crystal & space group & method & result \\
\hline
C$_7$H$_7$ClO$_4$ & P$\bar{1}$ & r²SCAN+rVV10 & electric field gradient V$_{zz}$ at Cl 35.4 ×10²¹ V/m²; asymmetry parameter of the electric field gradient at Cl 0.07; magnitude of the Cl quadrupole coupling constant 70.0 MHz; highest Cl NQR frequency 35.0 MHz \\
Ba$_2$Mg$_2$GeSi & P4mm & r2SCAN meta-GGA & electric field gradient V$_{zz}$ at Mg -0.10 ×10²¹ V/m²; asymmetry parameter of the electric field gradient at Mg 0.78; magnitude of the Mg quadrupole coupling constant 0.474 MHz; highest Mg NQR frequency 0.130 MHz; electric field gradient V$_{zz}$ at Ge 2.67 ×10²¹ V/m²; asymmetry parameter of the electric field gradient at Ge 0.00 \\
C3H7NS & P212121 & r²SCAN+rVV10 & electric field gradient V$_{zz}$ at N -5.94 ×10²¹ V/m²; asymmetry parameter of the electric field gradient at N 0.09; magnitude of the N quadrupole coupling constant 2.94 MHz; highest N NQR frequency 2.27 MHz; electric field gradient V$_{zz}$ at S -18.3 ×10²¹ V/m²; asymmetry parameter of the electric field gradient at S 0.92 \\
Ta-Ni-Sn compound TaNi$_9$Sn$_2$ & P4/mmm & r2SCAN meta-GGA & electric field gradient V$_{zz}$ at Ta 4.69 ×10²¹ V/m²; asymmetry parameter of the electric field gradient at Ta 0.00; magnitude of the Ta quadrupole coupling constant 360 MHz; highest Ta NQR frequency 77.1 MHz; electric field gradient V$_{zz}$ at Sn 1.27 ×10²¹ V/m²; asymmetry parameter of the electric field gradient at Sn 0.00 \\
CaRh2Al9 & P6/mmm & r2SCAN meta-GGA & electric field gradient V$_{zz}$ at Ca -0.83 ×10²¹ V/m²; asymmetry parameter of the electric field gradient at Ca 0.00; magnitude of the Ca quadrupole coupling constant 0.817 MHz; highest Ca NQR frequency 0.175 MHz; electric field gradient V$_{zz}$ at Rh -2.20 ×10²¹ V/m²; asymmetry parameter of the electric field gradient at Rh 0.00 \\
tetragonal AlBiPd6 & P4/mmm, #123 & r2SCAN meta-GGA & electric field gradient V$_{zz}$ at Al -0.19 ×10²¹ V/m²; asymmetry parameter of the electric field gradient at Al 0.00; magnitude of the Al quadrupole coupling constant 0.681 MHz; highest Al NQR frequency 0.204 MHz; electric field gradient V$_{zz}$ at Bi 9.17 ×10²¹ V/m²; asymmetry parameter of the electric field gradient at Bi 0.00 \\
V3MnGa & C2/m & r2SCAN meta-GGA & electric field gradient V$_{zz}$ at Mn -1.89 ×10²¹ V/m²; asymmetry parameter of the electric field gradient at Mn 0.41; magnitude of the Mn quadrupole coupling constant 15.1 MHz; highest Mn NQR frequency 4.39 MHz; electric field gradient V$_{zz}$ at Ga 4.43 ×10²¹ V/m²; asymmetry parameter of the electric field gradient at Ga 0.54 \\
rubidium thallium selenide (RbTlSe$_5$) & Cm & r²SCAN+rVV10 & electric field gradient V$_{zz}$ at Rb -2.50 ×10²¹ V/m²; asymmetry parameter of the electric field gradient at Rb 0.32; magnitude of the Rb quadrupole coupling constant 8.08 MHz; highest Rb NQR frequency 4.11 MHz; electric field gradient V$_{zz}$ at Tl -9.13 ×10²¹ V/m²; asymmetry parameter of the electric field gradient at Tl 0.57 \\
BaSr2F8 & Cm & r2SCAN meta-GGA & electric field gradient V$_{zz}$ at Ba -9.51 ×10²¹ V/m²; asymmetry parameter of the electric field gradient at Ba 0.88; magnitude of the Ba quadrupole coupling constant 54.3 MHz; highest Ba NQR frequency 30.5 MHz; electric field gradient V$_{zz}$ at Sr 4.81 ×10²¹ V/m²; asymmetry parameter of the electric field gradient at Sr 0.38 \\
lithium silver copper sulfide (Li$_2$AgCuS$_2$) & Ibam & r2SCAN meta-GGA & electric field gradient V$_{zz}$ at Li -0.036 ×10²¹ V/m²; asymmetry parameter of the electric field gradient at Li 0.32; magnitude of the Li quadrupole coupling constant 0.035 MHz; highest Li NQR frequency 0.018 MHz; electric field gradient V$_{zz}$ at Ag 1.37 ×10²¹ V/m²; asymmetry parameter of the electric field gradient at Ag 0.13 \\
SrCa2AsN & P4/mmm & r2SCAN meta-GGA & electric field gradient V$_{zz}$ at Sr -19.0 ×10²¹ V/m²; asymmetry parameter of the electric field gradient at Sr 0.00; magnitude of the Sr quadrupole coupling constant 140 MHz; highest Sr NQR frequency 23.3 MHz; electric field gradient V$_{zz}$ at Ca -11.3 ×10²¹ V/m²; asymmetry parameter of the electric field gradient at Ca 0.03 \\
TlBaSBr & R3m & r²SCAN+rVV10 & electric field gradient V$_{zz}$ at Tl -3.02 ×10²¹ V/m²; asymmetry parameter of the electric field gradient at Tl 0.00; electric field gradient V$_{zz}$ at Ba 1.45 ×10²¹ V/m²; asymmetry parameter of the electric field gradient at Ba 0.00; magnitude of the Ba quadrupole coupling constant 8.30 MHz; highest Ba NQR frequency 4.15 MHz \\
yttrium tantalum carbide (Y$_2$Ta$_2$C$_3$) & C2/m & r2SCAN meta-GGA & electric field gradient V$_{zz}$ at Y -2.39 ×10²¹ V/m²; asymmetry parameter of the electric field gradient at Y 0.95; electric field gradient V$_{zz}$ at Ta -40.7 ×10²¹ V/m²; asymmetry parameter of the electric field gradient at Ta 0.71; magnitude of the Ta quadrupole coupling constant 3119 MHz; highest Ta NQR frequency 633 MHz \\
CaPd6Al12 & R-3m & r2SCAN meta-GGA & electric field gradient V$_{zz}$ at Ca -1.81 ×10²¹ V/m²; asymmetry parameter of the electric field gradient at Ca 0.00; magnitude of the Ca quadrupole coupling constant 1.78 MHz; highest Ca NQR frequency 0.382 MHz; electric field gradient V$_{zz}$ at Pd -2.14 ×10²¹ V/m²; asymmetry parameter of the electric field gradient at Pd 0.77 \\
NaPaSe$_2$S & Cmcm & r²SCAN+rVV10 & electric field gradient V$_{zz}$ at Na 0.31 ×10²¹ V/m²; asymmetry parameter of the electric field gradient at Na 0.30; magnitude of the Na quadrupole coupling constant 0.789 MHz; highest Na NQR frequency 0.400 MHz; electric field gradient V$_{zz}$ at Pa 20.6 ×10²¹ V/m²; asymmetry parameter of the electric field gradient at Pa 0.08 \\
lanthanum tin antimonide (LaSnSb$_2$) & P4/mmm & r²SCAN+rVV10 & electric field gradient V$_{zz}$ at La -4.64 ×10²¹ V/m²; asymmetry parameter of the electric field gradient at La 0.00; magnitude of the La quadrupole coupling constant 23.1 MHz; highest La NQR frequency 4.96 MHz; electric field gradient V$_{zz}$ at Sn 11.4 ×10²¹ V/m²; asymmetry parameter of the electric field gradient at Sn 0.00 \\
CeSe2I2 & C2/m & r²SCAN+rVV10 & electric field gradient V$_{zz}$ at I -12.9 ×10²¹ V/m²; asymmetry parameter of the electric field gradient at I 0.76; magnitude of the I quadrupole coupling constant 215 MHz; highest I NQR frequency 59.1 MHz \\
Fe3GeN & P-4m2 & r2SCAN meta-GGA & electric field gradient V$_{zz}$ at Ge 0.55 ×10²¹ V/m²; asymmetry parameter of the electric field gradient at Ge 0.00; magnitude of the Ge quadrupole coupling constant 2.62 MHz; highest Ge NQR frequency 0.436 MHz; electric field gradient V$_{zz}$ at N -0.09 ×10²¹ V/m²; asymmetry parameter of the electric field gradient at N 0.00 \\
CaRh3ZnSi & P-6m2 & r2SCAN meta-GGA & electric field gradient V$_{zz}$ at Zn -5.04 ×10²¹ V/m²; asymmetry parameter of the electric field gradient at Zn 0.00; magnitude of the Zn quadrupole coupling constant 14.9 MHz; highest Zn NQR frequency 4.46 MHz; electric field gradient V$_{zz}$ at Si -3.58 ×10²¹ V/m²; asymmetry parameter of the electric field gradient at Si 0.00 \\
lead technetium oxide (PbTc$_2$O$_6$) & R$\bar{3}$m & r2SCAN meta-GGA & electric field gradient V$_{zz}$ at Tc 2.01 ×10²¹ V/m²; asymmetry parameter of the electric field gradient at Tc 0.12; magnitude of the Tc quadrupole coupling constant 6.26 MHz; highest Tc NQR frequency 1.04 MHz \\
Fe-Pd-Pt compound FePd$_2$Pt & P2$_1$/m & r2SCAN meta-GGA & electric field gradient V$_{zz}$ at Fe 2.48 ×10²¹ V/m²; asymmetry parameter of the electric field gradient at Fe 0.38 \\
Y-Zr compound YZr$_8$ & I4/mmm & r2SCAN meta-GGA & electric field gradient V$_{zz}$ at Y -0.58 ×10²¹ V/m²; asymmetry parameter of the electric field gradient at Y 0.00 \\
scandium vanadium silicide (ScVSi) & P4/nmm & r2SCAN meta-GGA & electric field gradient V$_{zz}$ at Sc -1.79 ×10²¹ V/m²; asymmetry parameter of the electric field gradient at Sc 0.00; magnitude of the Sc quadrupole coupling constant 9.50 MHz; highest Sc NQR frequency 2.04 MHz; electric field gradient V$_{zz}$ at V 0.74 ×10²¹ V/m²; asymmetry parameter of the electric field gradient at V 0.00 \\
Sr5Zn4Ga & P4/mmm & r2SCAN meta-GGA & electric field gradient V$_{zz}$ at Ga -2.99 ×10²¹ V/m²; asymmetry parameter of the electric field gradient at Ga 0.00; magnitude of the Ga quadrupole coupling constant 12.4 MHz; highest Ga NQR frequency 6.18 MHz \\